Simulation summary

Crystal & Symmetry & Case & Method & Remark & Cleavage energy Ecl [J/m²] \\
\hline
Br3Pd & C2/m, No. 12 & two-dimensional structure, 3-layer slab & r²SCAN+D3(BJ)-ATM & doubtful: the cells may differ in a second way, such as a distortion that only some of them made, so their differences needn't come from the stated change & 0.22 \\
BeCl6SbTl & P3, No. 143 & two-dimensional structure, number of layers: 1 & rev-vdW-DF2 & - & 0.42 \\
ordered WS0.5Te1.5 & Pm, No. 6 & two-dimensional structure, number of layers: 1 & r²SCAN+D3(BJ) & - & 0.54 \\
Ga2In2Se3Te & Pm, No. 6 & two-dimensional structure, 3-layer slab & PET-OMAD-S+D3(BJ) (machine-learned potential) & - & 0.45 \\
I6LuSb & C2, No. 5 & two-dimensional structure, 2-layer slab & MACE-MPA-0+D3(BJ) (machine-learned potential) & - & 0.20 \\
Mo3S4Se6W2 & Cm, No. 8 & two-dimensional structure, number of layers: 1 & rVV10 & - & 0.45 \\
copper aluminum telluride & Pm, No. 6 & two-dimensional structure, 3-layer slab & rVV10 & - & 0.40 \\
MnS6Ta2 & C2/m, No. 12 & two-dimensional structure, 2-layer slab & rVV10 & - & 0.45 \\
CoSTe & P3m1, No. 156 & two-dimensional structure, number of layers: 1 & rVV10 & - & 0.66 \\
P & P-3m1 & sheet, 3 layers & DFT-LDA & - & 0.44 \\
YBiO2I2 & P4mm & sheet, 2 layers & HSE06+D3 & - & 0.19 \\
Mn3RhTe8 & R-3m, No. 166 & two-dimensional structure, 2-layer slab & rVV10 & - & 0.50 \\
Hf2Se8TiZr & P2, No. 3 & two-dimensional structure, 2-layer slab & r²SCAN+D3(BJ) & - & 0.37 \\
Hf3S4Se4Ti & Cm, No. 8 & two-dimensional structure, 2-layer slab & r²SCAN+D3(BJ) & - & 0.39 \\
PtSe3TaTe & Cm, No. 8 & two-dimensional structure, 2-layer slab & r²SCAN+D3(BJ) & - & 0.44 \\
Ta3WSe8 & Cm & sheet, 1 layer & rVV10 & - & 0.47 \\